HSE03 run on Co7Mn (Fm-3m, cubic) finished: magnetic moment per atom = 2.02 μ_B/atom